{"compound": "Lu₀.₆Hf₀.₄O₁.₇/GaN gate stack", "method": "r²SCAN", "remark": "a learned potential made the glass", "insulator density [g cm⁻³]": 9.314, "high-frequency dielectric constant of the insulator": 3.840}